Compound, Space group, Functional, Remark, Net moment [μB/formula unit]
Ag3GeTe4, "I-42m, no. 121", r²SCAN+rVV10, -, 0.00
Sc6Sb5Se, "C2/m, no. 12", r2SCAN, -, 0.00
UHg2TlCl6, "Fm-3m, no. 225", r²SCAN+U, -, 0.00
Sc2BaTeSe2S, "Cmcm, no. 63", r2SCAN, -, 0.00
HfNi2Si, "P63/mmc, no. 194", r2SCAN, the magnetic order is undecided, 0.17
Pd4Sr3Sb4, "Immm, no. 71", r2SCAN, -, 0.00
VInSrF6, "P312, no. 149", PBEsol, another spin order may be lower, 2.00
FeOF, "Pmn21, no. 31", LDA, -, 0.00
BaSeS3, "R3m, no. 160", r2SCAN, -, 0.00
1:2 ordered perovskite Nb2CoBa3O9, -, PBEsol, other calculations of this phase find no net moment, 3.0
Cr4NbTa, "F-43m, no. 216", r2SCAN, -, 0.00
LiSr2Nb5O10, P21, r2SCAN, -, 0.00
MnKF6, "R-3m, no. 166", HSE06, another spin order may be lower, 2.0
Sr2NiSi, R3m, PBEsol, -, 0.00
Cs2IrCl4IBr, I4mm, revTPSS, doubtful: the smearing may have much effect on the result; another spin order may be lower, 1.08
CoPt5Cu6, P-62m, HSE06, another spin order may be lower, 2.59
EuLiP, P63/mmc, LDA, -, 6.98
Na4AsI, "I41/amd, no. 141", r²SCAN+rVV10, -, 0.00
VS2, "P63mc, no. 186", rVV10, other calculations of this phase find no net moment, 0.53
CuPbO2Br, "P21/m, no. 11", r²SCANh, -, 0.29
Al2FeTa3B, "Fd-3m, no. 227", PBE, -, 0.00
BaGeAs2, I-42d, r²SCAN+rVV10, -, 0.00
Pt3Co3Mo2, "Pmmm, no. 47", RPBE, another spin order may be lower, 2.24
NiFe, "R-3m, no. 166", r2SCAN, -, 3.44
Zn2MgS3, "Cmc21, no. 36", r2SCAN, -, 0.00
MgCu2SiS4, "Pmn21, no. 31", HSE06, -, 0.00
Pt2Mo-type Ni2Mo, "Immm, no. 71", OFR2, -, 0.00
Mn3Sn2S2, R-3m, SCAN, doubtful: it relaxed to a cell whose proportions differ from the given one's by over 8%, 10.01
Ag3TeI, "R3, no. 146", r²SCAN+rVV10, -, 0.00
MnP-type CoP, -, rev-vdW-DF2, -, 0.00
BiPu4P3, "Pm-3m, no. 221", HSE06, another spin order may be lower, 19.90
GaZn4RbAs4, "I-4m2, no. 119", r2SCAN, -, 0.00